Computed values

MACE-MPA-0 (machine-learned potential) gives cubic PdSnY [F-43m] a unit-cell volume (12 atoms) of 300.3 Å³.
PBE predicts that NaCrO2 [C2/m] has a conventional cell volume (8 atoms) of 83.14 Å³.
r2SCAN gives rhombohedral Mo2Nb2O12RbTl [R3m] a cell volume V (hexagonal axes, 54 atoms) of 763.0 Å³.
PBE gives tetragonal AsIn3P2 [I-4m2] a conventional cell volume (12 atoms) of 329.6 Å³.
r2SCAN predicts that cubic CoLuSb [F-43m] has a volume of the unit cell (12 atoms) of 244.9 Å³.
PET-OMat-S (machine-learned potential) gives rhombohedral AsTe3 [R3m] a unit-cell volume (hexagonal axes) of 349.7 Å³ and a number of atoms in the cell of 12.
r2SCAN predicts that Na3PtPu3S8 [R-3m] has a unit cell volume (hexagonal axes, 45 atoms) of 1085 Å³ and a volume per atom of 24.12 Å³.
HSE06 predicts that orthorhombic CuS3Ta [Pnma] has a unit cell volume of 404.0 Å³ and a number of atoms in the cell of 20.